Calculated properties

Q: What does r²SCAN give for PN2H (space group P212121) (remark: signs depend on the cell's orientation)?
A: The piezoelectric matrix element e14 (stress-charge form) is 0.42 C m⁻², the piezoelectric matrix element e25 (stress-charge form) is 0.06 C m⁻² and the piezoelectric matrix element e36 (stress-charge form) is -0.05 C m⁻².

Q: What does r2SCAN+rVV10 and r2SCAN give for BaCuAs (space group #187) (remark: signs depend on the cell's orientation)?
A: The piezoelectric matrix element e22 (stress-charge form) is -0.30 C m⁻².

Q: What does r2SCAN+rVV10 and r2SCAN give for C4H4Li2O6 (space group Cc) (remark: signs depend on the cell's orientation)?
A: The piezoelectric matrix element e11 (stress-charge form) is 0.46 C m⁻², the piezoelectric matrix element e12 (stress-charge form) is 0.23 C m⁻², the piezoelectric matrix element e13 (stress-charge form) is 0.05 C m⁻², the piezoelectric matrix element e15 (stress-charge form) is -0.03 C m⁻², the piezoelectric matrix element e24 (stress-charge form) is -0.03 C m⁻² and the piezoelectric matrix element e26 (stress-charge form) is 0.11 C m⁻².

Task: estimate the r²SCAN result for PtScTaO6 (space group #102) (remark: signs depend on the cell's orientation).
Answer: piezoelectric matrix element e15 (stress-charge form) -0.38 C m⁻², piezoelectric matrix element e31 (stress-charge form) -0.57 C m⁻² and piezoelectric matrix element e33 (stress-charge form) 0.05 C m⁻²

Task: estimate the r²SCAN result for wurtz-stannite Ag2CdGeS4 (remark: signs depend on the cell's orientation).
Answer: piezoelectric matrix element e15 (stress-charge form) -0.17 C m⁻², piezoelectric matrix element e24 (stress-charge form) -0.21 C m⁻², piezoelectric matrix element e31 (stress-charge form) -0.16 C m⁻², piezoelectric matrix element e32 (stress-charge form) -0.25 C m⁻² and piezoelectric matrix element e33 (stress-charge form) 0.44 C m⁻²

Task: estimate the r2SCAN+U and HSE06 result for Ca2CoWO6 (space group #146) (remark: signs depend on the cell's orientation).
Answer: piezoelectric matrix element e11 (stress-charge form) -0.03 C m⁻², piezoelectric matrix element e14 (stress-charge form) -0.04 C m⁻², piezoelectric matrix element e15 (stress-charge form) 0.42 C m⁻², piezoelectric matrix element e22 (stress-charge form) 0.05 C m⁻², piezoelectric matrix element e31 (stress-charge form) 0.45 C m⁻² and piezoelectric matrix element e33 (stress-charge form) 4.63 C m⁻²

Task: estimate the r2SCAN+U and HSE06 result for wurtzite CoO (space group #186) (remark: signs depend on the cell's orientation).
Answer: piezoelectric matrix element e15 (stress-charge form) -0.27 C m⁻², piezoelectric matrix element e31 (stress-charge form) -0.35 C m⁻² and piezoelectric matrix element e33 (stress-charge form) 0.77 C m⁻²

Q: What does r²SCAN give for WO2(SeO3) (space group Cc) (remark: signs depend on the cell's orientation)?
A: The piezoelectric matrix element e11 (stress-charge form) is 1.38 C m⁻², the piezoelectric matrix element e12 (stress-charge form) is 0.37 C m⁻², the piezoelectric matrix element e13 (stress-charge form) is 1.50 C m⁻², the piezoelectric matrix element e15 (stress-charge form) is 0.17 C m⁻², the piezoelectric matrix element e24 (stress-charge form) is 0.11 C m⁻² and the piezoelectric matrix element e26 (stress-charge form) is 0.39 C m⁻².

Q: What does r²SCAN give for GaVO4 (space group #30) (remark: signs depend on the cell's orientation)?
A: The piezoelectric matrix element e15 (stress-charge form) is -0.34 C m⁻², the piezoelectric matrix element e24 (stress-charge form) is 4.44 C m⁻², the piezoelectric matrix element e31 (stress-charge form) is 0.95 C m⁻², the piezoelectric matrix element e32 (stress-charge form) is 0.60 C m⁻² and the piezoelectric matrix element e33 (stress-charge form) is 1.29 C m⁻².

Q: What does r²SCAN give for ZnGa2SeS3 (space group #1) (remark: signs depend on the cell's orientation)?
A: The piezoelectric matrix element e31 (stress-charge form) is -0.01 C m⁻², the piezoelectric matrix element e32 (stress-charge form) is -0.01 C m⁻², the piezoelectric matrix element e33 (stress-charge form) is -0.01 C m⁻², the piezoelectric matrix element e34 (stress-charge form) is 0.01 C m⁻², the piezoelectric matrix element e35 (stress-charge form) is 0.03 C m⁻² and the piezoelectric matrix element e36 (stress-charge form) is -0.13 C m⁻².

Task: estimate the r2SCAN+U and HSE06 result for Sr2YNi2AlO7 (space group #46) (remark: signs depend on the cell's orientation).
Answer: piezoelectric matrix element e15 (stress-charge form) 0.02 C m⁻², piezoelectric matrix element e24 (stress-charge form) -0.06 C m⁻², piezoelectric matrix element e31 (stress-charge form) 0.39 C m⁻², piezoelectric matrix element e32 (stress-charge form) -0.18 C m⁻² and piezoelectric matrix element e33 (stress-charge form) -0.50 C m⁻²

Task: estimate the r2SCAN+U and HSE06 result for MgTi4O8 (space group #1) (remark: signs depend on the cell's orientation).
Answer: piezoelectric matrix element e21 (stress-charge form) -0.17 C m⁻², piezoelectric matrix element e22 (stress-charge form) -0.16 C m⁻², piezoelectric matrix element e23 (stress-charge form) 0.07 C m⁻², piezoelectric matrix element e24 (stress-charge form) -0.62 C m⁻², piezoelectric matrix element e25 (stress-charge form) -0.23 C m⁻² and piezoelectric matrix element e26 (stress-charge form) 0.52 C m⁻²

Q: What does r²SCAN give for MgZn2Se3 (space group #9) (remark: signs depend on the cell's orientation)?
A: The piezoelectric matrix element e11 (stress-charge form) is 0.08 C m⁻², the piezoelectric matrix element e12 (stress-charge form) is -0.08 C m⁻², the piezoelectric matrix element e13 (stress-charge form) is 0.00 C m⁻², the piezoelectric matrix element e15 (stress-charge form) is 0.05 C m⁻², the piezoelectric matrix element e24 (stress-charge form) is 0.05 C m⁻² and the piezoelectric matrix element e26 (stress-charge form) is -0.07 C m⁻².

Q: What does r2SCAN+rVV10 and r2SCAN give for Sn(PF6)F (space group #1) (remark: signs depend on the cell's orientation)?
A: The piezoelectric matrix element e21 (stress-charge form) is -0.14 C m⁻², the piezoelectric matrix element e22 (stress-charge form) is -0.02 C m⁻², the piezoelectric matrix element e23 (stress-charge form) is 0.02 C m⁻², the piezoelectric matrix element e24 (stress-charge form) is 0.06 C m⁻², the piezoelectric matrix element e25 (stress-charge form) is -0.11 C m⁻² and the piezoelectric matrix element e26 (stress-charge form) is 0.10 C m⁻².